DFT results

- KBaFeRu<sub>3</sub>As<sub>4</sub> (Pmm2, orthorhombic), double counting: fixed, bands: r2scan, kelvin: 600: r2SCAN+DMFT at 600 K with a fixed double counting, paramagnetic paramagnet's gap by DMFT 0.0 eV, paramagnet's largest lasting local moment along one axis by DMFT 1.00 μB, largest instantaneous local moment along one axis by DMFT 2.03 μB
- Fe<sub>2</sub>Si (P-3m1, trigonal): r2SCAN+DMFT at 600 K with a fixed double counting, paramagnetic paramagnet's gap by DMFT 0.0 eV, largest instantaneous local moment along one axis by DMFT 2.49 μB
- Ca3Fe4Sn13 (Pm-3n), double counting: fixed, bands: pbesol, kelvin: 600: PBEsol+DMFT at 600 K with a fixed double counting, paramagnetic paramagnet's gap by DMFT 0.0 eV, mass enhancement by DMFT 2.21, electronic heat capacity coefficient γ by DMFT, per formula unit 121.0 mJ/(mol K²), paramagnet's largest lasting local moment along one axis by DMFT 1.12 μB, largest instantaneous local moment along one axis by DMFT 1.98 μB
- MgVO<sub>3</sub> (Cmcm, orthorhombic), double counting: following, kelvin: 600: r2SCAN+DMFT at 600 K, paramagnetic paramagnet's gap by DMFT 1.75 eV, paramagnet's largest lasting local moment along one axis by DMFT 1.01 μB, largest instantaneous local moment along one axis by DMFT 1.57 μB
- Ta<sub>12</sub>CrAl<sub>5</sub>C<sub>6</sub> (P-62m, hexagonal), double counting: fixed, bands: r2scan, kelvin: 600: r2SCAN+DMFT at 600 K with a fixed double counting, paramagnetic paramagnet's gap by DMFT 0.0 eV, mass enhancement by DMFT 1.41, electronic heat capacity coefficient γ by DMFT, per formula unit 38.6 mJ/(mol K²), lasting local moment by DMFT 1.33 μB, instantaneous local moment by DMFT 2.46 μB
- ZrNb<sub>3</sub>Fe<sub>8</sub> (P3m1, trigonal), double counting: fixed, bands: r2scan, kelvin: 600: r2SCAN+DMFT at 600 K with a fixed double counting, paramagnetic paramagnet's gap by DMFT 0.0 eV, paramagnet's largest lasting local moment along one axis by DMFT 0.48 μB, largest instantaneous local moment along one axis by DMFT 1.84 μB
- Ta5Ge3 (I4/mcm): r2SCAN+DMFT at 600 K with a fixed double counting, paramagnetic paramagnet's gap by DMFT 0.0 eV, mass enhancement by DMFT 1.06, electronic heat capacity coefficient γ by DMFT, per formula unit 7.3 mJ/(mol K²), largest instantaneous local moment along one axis by DMFT 1.66 μB, paramagnet's largest lasting local moment along one axis by DMFT 0.04 μB [expt.: band gap 0 eV (α, metallic, no gap)]
- Ti<sub>4</sub>CN<sub>2</sub> (Cmcm, orthorhombic): PBEsol+DMFT at 600 K with a fixed double counting, paramagnetic paramagnet's gap by DMFT 0.0 eV, mass enhancement by DMFT 1.16, electronic heat capacity coefficient γ by DMFT, per formula unit 5.7 mJ/(mol K²), largest instantaneous local moment along one axis by DMFT 1.52 μB, paramagnet's largest lasting local moment along one axis by DMFT 0.07 μB
- Ta3Fe7NiPt (P3m1): r2SCAN+DMFT at 600 K with a fixed double counting, paramagnetic paramagnet's gap by DMFT 0.0 eV, largest instantaneous local moment along one axis by DMFT 1.97 μB, lasting local moment by DMFT 0.85 μB
- Mn<sub>2</sub>HgCd (Fm-3m, cubic), double counting: fixed, bands: r2scan, kelvin: 600: r2SCAN+DMFT at 600 K with a fixed double counting, paramagnetic paramagnet's gap by DMFT 0.0 eV, paramagnet's largest lasting local moment along one axis by DMFT 3.55 μB, largest instantaneous local moment along one axis by DMFT 3.66 μB
- κ-Co<sub>3</sub>AlC (Pm-3m, cubic): PBEsol+DMFT at 600 K with a fixed double counting, paramagnetic paramagnet's gap by DMFT 0.0 eV, mass enhancement by DMFT 1.66, electronic heat capacity coefficient γ by DMFT, per formula unit 9.6 mJ/(mol K²), instantaneous local moment by DMFT 1.434 μB, lasting local moment by DMFT 0.25 μB
- Ti2IrAl3 (P63/mmc): PBEsol+DMFT at 600 K with a fixed double counting, paramagnetic paramagnet's gap by DMFT 0.0 eV, mass enhancement by DMFT 1.31, electronic heat capacity coefficient γ by DMFT, per formula unit 28.4 mJ/(mol K²), instantaneous local moment by DMFT 1.669 μB, lasting local moment by DMFT 0.43 μB